ThSi2-type YbSi2
functional: DFT-r2SCAN
nearest neighbours (Si–Si): 2.27 Å
nearest neighbours (Yb–Si): 3.03 Å

Ru6V5Si (No. 10)
functional: DFT-r2SCAN
nearest neighbours (Ru–Si): 2.49 Å
nearest neighbours (V–Ru): 2.50 Å

MnNiTeO6 (No. 102)
functional: r²SCAN+U
nearest neighbours (Mn–O): 1.91 Å
nearest neighbours (Te–O): 1.93 Å
nearest neighbours (Ni–O): 2.01 Å

RhK2RbCl6 (No. 59)
functional: r²SCAN+rVV10
nearest neighbours (Rh–Cl): 2.34 Å
nearest neighbours (K–Cl): 3.09 Å
nearest neighbours (Rb–Cl): 3.13 Å

Zr3Se (No. 82)
functional: DFT-r2SCAN
nearest neighbours (Zr–Se): 2.76 Å

Zn2Ba3Sb4 (No. 12)
functional: r²SCAN+rVV10
nearest neighbours (Zn–Sb): 2.77 Å
nearest neighbours (Ba–Sb): 3.38 Å

NpPtBa2O6 (No. 12)
functional: DFT-r2SCAN
nearest neighbours (Np–O): 1.97 Å
nearest neighbours (Pt–O): 2.01 Å
nearest neighbours (Ba–O): 2.65 Å

Tl2K6Sb3 (No. 15)
functional: r²SCAN+rVV10
nearest neighbours (Tl–Sb): 3.06 Å
nearest neighbours (K–Tl): 3.41 Å
nearest neighbours (K–Sb): 3.47 Å

Ga3ZnBa (No. 107)
functional: DFT-r2SCAN
nearest neighbours (Zn–Ga): 2.63 Å
nearest neighbours (Ba–Ga): 3.44 Å

C7H5N5 (No. 11)
functional: r²SCAN+rVV10
nearest neighbours (C–H): 1.08 Å
nearest neighbours (C–N): 1.16 Å
nearest neighbours (N–N): 1.35 Å
nearest neighbours (C–C): 1.39 Å

PaDy3K3S8 (No. 166)
functional: r²SCAN+rVV10
nearest neighbours (Pa–S): 2.74 Å
nearest neighbours (Dy–S): 2.75 Å
nearest neighbours (K–S): 3.19 Å

Rh6MoMg (No. 123)
functional: DFT-r2SCAN
nearest neighbours (Rh–Rh): 2.66 Å
nearest neighbours (Mo–Rh): 2.68 Å
nearest neighbours (Mg–Rh): 2.72 Å

Cu2SrP4 (No. 70)
functional: DFT-r2SCAN
nearest neighbours (P–P): 2.17 Å
nearest neighbours (Cu–P): 2.30 Å
nearest neighbours (Sr–P): 3.12 Å

Sn11Ca7Li5 (No. 63)
functional: DFT-r2SCAN
nearest neighbours (Li–Sn): 2.79 Å
nearest neighbours (Sn–Sn): 2.83 Å
nearest neighbours (Ca–Sn): 3.22 Å
nearest neighbours (Li–Ca): 3.30 Å

Au4Mg2Ca (No. 139)
functional: DFT-r2SCAN
nearest neighbours (Mg–Mg): 2.80 Å
nearest neighbours (Au–Au): 2.81 Å
nearest neighbours (Ca–Au): 2.97 Å

Ga12RhLa2 (No. 125)
functional: DFT-r2SCAN
nearest neighbours (Ga–Ga): 2.46 Å
nearest neighbours (Rh–Ga): 2.53 Å
nearest neighbours (La–Ga): 3.19 Å

C26H34N2O4S4 (No. 2)
functional: r²SCAN+rVV10
nearest neighbours (C–H): 1.08 Å
nearest neighbours (C–O): 1.22 Å
nearest neighbours (N–N): 1.28 Å
nearest neighbours (C–N): 1.38 Å
nearest neighbours (C–C): 1.39 Å
nearest neighbours (C–S): 1.73 Å

Mn3V2Si3O12 (P-1)
functional: r²SCAN+U
nearest neighbours (Si–O): 1.64 Å
nearest neighbours (V–O): 1.99 Å
nearest neighbours (Mn–O): 2.26 Å

Pd4LaP2 (No. 136)
functional: DFT-r2SCAN
nearest neighbours (Pd–P): 2.45 Å
nearest neighbours (La–P): 3.10 Å

Sc4Mg5Ag (P4/mmm)
functional: DFT-r2SCAN
nearest neighbours (Mg–Ag): 2.90 Å
nearest neighbours (Sc–Mg): 3.08 Å

Ba2YMgTe5 (Cmc21)
functional: r²SCAN+rVV10
nearest neighbours (Mg–Te): 2.72 Å
nearest neighbours (Y–Te): 3.01 Å
nearest neighbours (Ba–Te): 3.43 Å

TiPa3Rb3S8 (No. 166)
functional: r²SCAN+rVV10
nearest neighbours (Ti–S): 2.62 Å
nearest neighbours (Pa–S): 2.74 Å
nearest neighbours (Rb–S): 3.26 Å

Al9Fe3La (No. 12)
functional: DFT-r2SCAN
nearest neighbours (Fe–Al): 2.53 Å
nearest neighbours (Fe–Fe): 2.53 Å
nearest neighbours (La–Al): 3.13 Å

Ga9KFr2 (No. 119)
functional: DFT-r2SCAN
nearest neighbours (Ga–Ga): 2.46 Å
nearest neighbours (K–Ga): 3.62 Å
nearest neighbours (Fr–K): 3.72 Å